DFT results

HfSiO4 in I41/amd, interstitial N; r²SCAN with HSE06 band edges; number of unpaired electrons (q = +5) 0.00; number of unpaired electrons (q = +4) 1; number of unpaired electrons (q = +3) 0.00; number of unpaired electrons (q = +1) 0.00; number of unpaired electrons (q = 0) 1; number of unpaired electrons (q = -1) 0.00
BaCa$_5$Te$_6$ in C2/m, substitutional nitrogen on the tellurium site, 8j site at (0.24, 0.33, 0.74); r²SCAN+rVV10 with HSE06 band edges (remark: further charges may be stable); number of unpaired electrons (q = +2) 1; number of unpaired electrons (q = +1) 0.00; number of unpaired electrons (q = -1) 0.00
arsenopyrite-type RuSbS, substitutional bromine on the sulfur site; r²SCAN with HSE06 band edges; number of unpaired electrons (q = +1) 0.00; number of unpaired electrons (q = 0) 1; number of unpaired electrons (q = -1) 0.00